formula & symmetry & system & theory & remark & result \\
\hline
ZrNbO4F & P2221 & holes & r2SCAN + spin-orbit coupling & - & (PF/τ)_max (300 K) 15 ×10¹⁰ W/(m K² s); (PF/τ)_max (600 K) 36 ×10¹⁰ W/(m K² s); (PF/τ)_max (900 K) 51 ×10¹⁰ W/(m K² s) \\
LaP3O9 & C2221 & electrons & HSE06 + spin-orbit coupling & - & (PF/τ)_max (300 K) 3.0 ×10¹⁰ W/(m K² s); (PF/τ)_max (600 K) 6.6 ×10¹⁰ W/(m K² s); (PF/τ)_max (900 K) 8.7 ×10¹⁰ W/(m K² s) \\
ordered RuAs₁.₅P₀.₅ & No. 6 & hole carriers & HSE06 + spin-orbit coupling & - & (PF/τ)_max (300 K) 19 ×10¹⁰ W/(m K² s); (PF/τ)_max (600 K) 60 ×10¹⁰ W/(m K² s); (PF/τ)_max (900 K) 100 ×10¹⁰ W/(m K² s) \\
RbCu3S2 & C2/m & electrons & HSE06 + spin-orbit coupling & - & (PF/τ)_max (300 K) 2.2 ×10¹⁰ W/(m K² s); (PF/τ)_max (600 K) 7.2 ×10¹⁰ W/(m K² s); (PF/τ)_max (900 K) 18 ×10¹⁰ W/(m K² s) \\
RbLaO2 & R-3m & holes & HSE06 + spin-orbit coupling & - & (PF/τ)_max (300 K) 26 ×10¹⁰ W/(m K² s); (PF/τ)_max (600 K) 43 ×10¹⁰ W/(m K² s); (PF/τ)_max (900 K) 48 ×10¹⁰ W/(m K² s) \\
InSbSe₄ & No. 10 & electrons as charge carriers & r2SCAN + spin-orbit coupling & The undoped crystal's own electrons and holes change the coefficient by 10 μV/K or more up to 10²⁰ per cm³ at 300 K, up to 10²⁰ at 600 K and up to 10²⁰ at 900 K, and the second set's often at heavier doping and lower temperature too. Those values, of which some even have their sign reversed, hang on the overlap, and on giving electrons and holes the same relaxation time. r2SCAN can close a real gap. HSE06 gives these bands a gap of 0.11 eV & (PF/τ)_max (300 K) 3.0 ×10¹⁰ W/(m K² s); (PF/τ)_max (600 K) 10 ×10¹⁰ W/(m K² s); (PF/τ)_max (900 K) 19 ×10¹⁰ W/(m K² s) \\
BiCuZrS4 & Imma & electrons & HSE06 + spin-orbit coupling & - & maximum PF/τ at room temperature with a Seebeck coefficient of at least 100 μV/K in magnitude 3.3 ×10¹⁰ W/(m K² s) \\
ZrInCuSe₃ & No. 63 & hole carriers & r2SCAN + spin-orbit coupling & The undoped crystal's own electrons and holes change the coefficient by 10 μV/K or more up to 10¹⁹ per cm³ at 600 K and up to 10²⁰ at 900 K, and the second set's often at heavier doping and lower temperature too. Those values hang on the gap, and on giving electrons and holes the same relaxation time. r2SCAN usually makes a gap too narrow. HSE06 gives these bands a gap of 0.78 eV & (PF/τ)_max (300 K) 8.7 ×10¹⁰ W/(m K² s); (PF/τ)_max (600 K) 25 ×10¹⁰ W/(m K² s); (PF/τ)_max (900 K) 40 ×10¹⁰ W/(m K² s) \\
zirconium tetrafluoride (ZrF₄) & No. 14 & hole carriers & HSE06 + spin-orbit coupling & The holes are so heavy that they may hop rather than move in bands, which the calculation assumes & (PF/τ)_max (300 K) 12 ×10¹⁰ W/(m K² s); (PF/τ)_max (600 K) 11 ×10¹⁰ W/(m K² s); (PF/τ)_max (900 K) 11 ×10¹⁰ W/(m K² s) \\
Be₂RbP₃O₁₀ & No. 15 & hole carriers & r2SCAN + spin-orbit coupling & The holes are so heavy that they may hop rather than move in bands, which the calculation assumes & (PF/τ)_max (300 K) 3.0 ×10¹⁰ W/(m K² s); (PF/τ)_max (600 K) 1.9 ×10¹⁰ W/(m K² s); (PF/τ)_max (900 K) 1.5 ×10¹⁰ W/(m K² s) \\
CuAu-type copper indium telluride & - & hole carriers & HSE06 + spin-orbit coupling & - & maximum PF/τ at 600 K with a Seebeck coefficient of at least 100 μV/K in magnitude 15 ×10¹⁰ W/(m K² s); maximum PF/τ at 900 K with a Seebeck coefficient of at least 100 μV/K in magnitude 32 ×10¹⁰ W/(m K² s) \\
InGaF4 & C2/c & electrons & HSE06 + spin-orbit coupling & - & (PF/τ)_max (300 K) 12 ×10¹⁰ W/(m K² s); (PF/τ)_max (600 K) 31 ×10¹⁰ W/(m K² s); (PF/τ)_max (900 K) 53 ×10¹⁰ W/(m K² s) \\
Mo₂GaLiO₈ & No. 2 & hole carriers & r2SCAN + spin-orbit coupling & The holes are so heavy that they may hop rather than move in bands, which the calculation assumes & (PF/τ)_max (300 K) 3.2 ×10¹⁰ W/(m K² s); (PF/τ)_max (600 K) 5.2 ×10¹⁰ W/(m K² s); (PF/τ)_max (900 K) 6.2 ×10¹⁰ W/(m K² s) \\
zirconium molybdate (ZrMo₂O₈) & No. 164 & hole carriers & r2SCAN + spin-orbit coupling & - & (PF/τ)_max (300 K) 24 ×10¹⁰ W/(m K² s); (PF/τ)_max (600 K) 31 ×10¹⁰ W/(m K² s); (PF/τ)_max (900 K) 32 ×10¹⁰ W/(m K² s) \\
bismuth trifluoride (BiF₃) & No. 62 & electrons as charge carriers & HSE06 + spin-orbit coupling & - & (PF/τ)_max (300 K) 16 ×10¹⁰ W/(m K² s); (PF/τ)_max (600 K) 28 ×10¹⁰ W/(m K² s); (PF/τ)_max (900 K) 33 ×10¹⁰ W/(m K² s) \\
NaBrO2·3H2O & P-1 & holes & r2SCAN + spin-orbit coupling & The holes are so heavy that they may hop rather than move in bands, which the calculation assumes & (PF/τ)_max (300 K) 5.5 ×10¹⁰ W/(m K² s); (PF/τ)_max (600 K) 5.6 ×10¹⁰ W/(m K² s); (PF/τ)_max (900 K) 5.5 ×10¹⁰ W/(m K² s) \\
chalcopyrite copper aluminum disulfide & - & electrons as charge carriers & HSE06 + spin-orbit coupling & - & (PF/τ)_max (300 K) 9.4 ×10¹⁰ W/(m K² s); (PF/τ)_max (600 K) 30 ×10¹⁰ W/(m K² s); (PF/τ)_max (900 K) 54 ×10¹⁰ W/(m K² s) \\
Hg₃O₂Cl₂ & No. 14 & electrons as charge carriers & r2SCAN + spin-orbit coupling & The undoped crystal's own electrons and holes change the coefficient by 10 μV/K or more up to 10¹⁸ per cm³ at 600 K and up to 10¹⁹ at 900 K, and the second set's often at heavier doping and lower temperature too. Those values hang on the gap, and on giving electrons and holes the same relaxation time. r2SCAN usually makes a gap too narrow. HSE06 gives these bands a gap of 1.29 eV & (PF/τ)_max (300 K) 2.4 ×10¹⁰ W/(m K² s); (PF/τ)_max (600 K) 6.4 ×10¹⁰ W/(m K² s); (PF/τ)_max (900 K) 11 ×10¹⁰ W/(m K² s) \\
ordered Zr₀.₅Ti₀.₅Se₂ & No. 10 & hole carriers & HSE06 + spin-orbit coupling & - & (PF/τ)_max (300 K) 6.3 ×10¹⁰ W/(m K² s); (PF/τ)_max (600 K) 19 ×10¹⁰ W/(m K² s); (PF/τ)_max (900 K) 34 ×10¹⁰ W/(m K² s) \\
BaAg2SiSeS3 & P1 & holes & r2SCAN + spin-orbit coupling & - & (PF/τ)_max (300 K) 2.8 ×10¹⁰ W/(m K² s); (PF/τ)_max (600 K) 7.7 ×10¹⁰ W/(m K² s); (PF/τ)_max (900 K) 14 ×10¹⁰ W/(m K² s) \\
Mo3Se4S2 & P3m1 & electrons & r2SCAN + spin-orbit coupling & The undoped crystal's own electrons and holes change the coefficient by 10 μV/K or more up to 10¹⁸ per cm³ at 600 K and up to 10¹⁹ at 900 K, and the second set's often at heavier doping and lower temperature too. Those values hang on the gap, and on giving electrons and holes the same relaxation time. r2SCAN usually makes a gap too narrow. HSE06 gives these bands a gap of 0.83 eV & (PF/τ)_max (300 K) 5.6 ×10¹⁰ W/(m K² s); (PF/τ)_max (600 K) 10 ×10¹⁰ W/(m K² s); (PF/τ)_max (900 K) 14 ×10¹⁰ W/(m K² s) \\
Ag₂Te₂O₇ & No. 74 & hole carriers & HSE06 + spin-orbit coupling & The holes are so heavy that they may hop rather than move in bands, which the calculation assumes & (PF/τ)_max (300 K) 11 ×10¹⁰ W/(m K² s); (PF/τ)_max (600 K) 14 ×10¹⁰ W/(m K² s); (PF/τ)_max (900 K) 15 ×10¹⁰ W/(m K² s) \\
Ir₄BaS₈ & No. 12 & hole carriers & HSE06 + spin-orbit coupling & - & (PF/τ)_max (300 K) 7.9 ×10¹⁰ W/(m K² s); (PF/τ)_max (600 K) 13 ×10¹⁰ W/(m K² s); (PF/τ)_max (900 K) 20 ×10¹⁰ W/(m K² s) \\
Be₁₇Zr₂ & No. 166 & hole carriers & r2SCAN + spin-orbit coupling & The undoped crystal's own electrons and holes change the coefficient by 10 μV/K or more up to 10²¹ per cm³ at 300 K, up to 10²¹ at 600 K and up to 10²¹ at 900 K, and the second set's often at heavier doping and lower temperature too. Those values hang on the overlap, and on giving electrons and holes the same relaxation time & (PF/τ)_max (300 K) 0.84 ×10¹⁰ W/(m K² s); (PF/τ)_max (600 K) 1.1 ×10¹⁰ W/(m K² s); (PF/τ)_max (900 K) 1.3 ×10¹⁰ W/(m K² s) \\